{"compound": "Zr2Se3S3", "space_group": "Pm", "system": "at 600 K", "method": "r2SCAN+rVV10", "κph [W m-1 K-1]": 3.8, "phonon thermal conductivity of the isotopically pure crystal [W m-1 K-1]": 3.8, "lattice thermal conductivity of a polycrystal with 100 nm grains [W m-1 K-1]": 2.6, "lattice heat diffusivity [mm²/s]": 2.1, "CV [MJ/(m³ K)]": 1.77, "heat-capacity-weighted relative anharmonic linewidth (% of phonon frequency)": 2.7}
{"compound": "amorphous Hf0.6Ga0.4O1.8 on GaN", "method": "r2SCAN with hybrid band edges", "remark": "a learned potential made the glass", "valence-edge offset (barrier for holes) [eV]": 1.135}